Computed values

With time-dependent r²SCAN, we obtain for WRe2C2 [P6_3/mmc, #194] an energy of the dominant peak in the electron energy-loss spectrum from time-dependent DFT of 29.1 eV.
Calculations on MgCrSi [P4/nmm, #129] with time-dependent r²SCAN yield an energy of the dominant peak in the electron energy-loss spectrum from time-dependent DFT of 16.5 eV.
With time-dependent r²SCAN, we obtain for Sr2N [R-3m] an energy of the dominant peak in the electron energy-loss spectrum from time-dependent DFT of 11.0 eV.